Computed values

Crystal  Space group  Functional  Remark  Result
Pt1 S1 Se3 Zr1  Pm  BEEF-vdW  -  cell volume 149.4 Å³; number of formula units Z 1
Ag1 Cu1 S1  Cmcm  PBEsol  doubtful: it relaxed to a cell whose proportions differ from the given one's by over 8%  cell volume 203.2 Å³; number of formula units Z 4
At3 O4 P1  P2/c  r²SCAN+rVV10  -  cell volume (Z = 2) 364.2 Å³
As2 Ca2 Cd1  Cmc2_1  r2SCAN  -  cell volume (Z = 4) 509.7 Å³
Sb2 Sn1 Sr1 Zn1  Cmc2_1  r2SCAN  -  cell volume (Z = 4) 598.5 Å³
Zn4Te3S  Amm2  HSE06  -  cell volume (16 atoms) 445.6 Å³
Ga4 Ir4 Y3  Immm  r2SCAN  -  cell volume 407.2 Å³; number of formula units Z 2; volume per atom 18.51 Å³
Cd1 H2 O2  Cm  PBEsol  -  cell volume (20 atoms) 196.4 Å³
Ag1 In1 O8 Te2  C2/m  mBEEF  -  cell volume (24 atoms) 415.4 Å³; volume per atom 17.31 Å³
As1 Ba4 I5  C2/m  r²SCAN+rVV10  -  cell volume 950.4 Å³; number of formula units Z 2
Ca1 In7 Sn1  Cm  r2SCAN  -  cell volume 483.3 Å³; number of formula units Z 2
Ba2 Ca1 Te3  P-3m1  PET-OMat-S (machine-learned potential)  -  cell volume (Z = 1) 242.2 Å³